Simulation summary

## MgGa<sub>2</sub>Al<sub>2</sub> (I4/mmm)
r²SCAN results
density of states within about 0.2 eV of the Fermi level: 0.265 states/eV per atom

## CaLa2TiO6 (P21/c), (010) surface, ending in O over O and LaO, from the bulk band edges
HSE06 results
surface electron affinity: 1.77 eV

## Ag<sub>15</sub>Au<sub>2</sub>Ir<sub>15</sub>S<sub>32</sub> (C2/m)
r2SCANh results
computed band gap with spin-orbit coupling: 0.86 eV
density: 7.81 g/cm³
energy above competing phases: 24 meV/atom

## NiNp<sub>3</sub>O<sub>10</sub> (P-1)
r2SCAN+U results
energy above hull: 0.0 meV/atom
density: 7.79 g/cm³

## Sr2ZnGe2OS6 (P-421m), at 600 K
r²SCAN results
frequency below which heat is carried (50%): 37 cm-1
frequency below which heat is carried (90%): 98 cm-1

## strontium metatantalate (Pnma)
r²SCAN results
electrons per atom (filled shells, Ta 5d): 2.3
band centre from the valence band top (filled shells, Ta 5d): -3.45 eV
electrons per atom (filled shells, O 2p): 5.0
band centre from the valence band top (filled shells, O 2p): -2.03 eV

## ScGeSbO<sub>6</sub> (P4<sub>2</sub>nm), Al-for-Ge substitution
r2SCAN with HSE06 band edges results
remark: further charges may be stable
emission width at 300 K (electron capture at charge 0): 0.67 eV

## hcp Re (P63/mmc), at 300 K
r²SCAN results
cubic forces at classical thermal displacements percent of harmonic: 12
four phonon percent of heat carrying phonons scattering: 18
tunnelling percent of conductivity: 0.00

## C<sub>8</sub>H<sub>24</sub>Cl<sub>4</sub>N<sub>2</sub>Pb (Cmc2<sub>1</sub>)
r2SCAN+rVV10 results
nearest neighbours (N–H): 1.02 Å
nearest neighbours (H–C): 1.09 Å
nearest neighbours (H–Cl): 2.15 Å
nearest neighbours (Pb–Cl): 2.83 Å

## Nb5VRh2 (P-4m2)
r²SCAN results
bulk modulus: 209 GPa

## AcMg<sub>2</sub>Au (Cmcm)
r²SCAN results
states at the Fermi level: 0.60 per eV per atom

## Ca2Ni3 (P-3m1)
GGA-PBEsol results
computed band gap: 0.00 eV